crystal & space group & method & result \\
\hline
tetragonal Mg5AuZn2 & I4/mcm & DFT-r2SCAN & bulk modulus 57 GPa \\
triclinic Cu5Mn2(PO4)4(OH)2 & P-1 & r2SCAN+U & formation energy -1.84 eV/atom \\
trigonal PaVI6 & P-31m & r2SCAN+U+rVV10 & quadrupole coupling size (I) 333 MHz; highest NQR line (I) 90.4 MHz \\
monoclinic ordered W0.5Mo0.5Si0.5Ge1.5 & Cm & DFT-PBEsol & density of states within about 0.2 eV of the Fermi level 0.202 states/eV per atom; shear modulus (Hill average) 157.8 GPa; Young's modulus (Hill average) 372.9 GPa; Poisson's ratio (Hill average) 0.181; longitudinal speed of sound in a polycrystal 6.350 km/s; transverse speed of sound in a polycrystal 3.963 km/s \\